Compound; Space group; Method; ΔH_f [eV atom⁻¹]
Cd₂AuNbF₆; P3̄1m; vdW-DF3-opt2; -2.2
KCeSe₄; P4/nbm; DFT (r2SCAN); -1.4
CsTiCuBi₂; I4̄m2; DFT (PBE); -0.2
KScTe₂; R3̄m; DFT (LDA); -1.3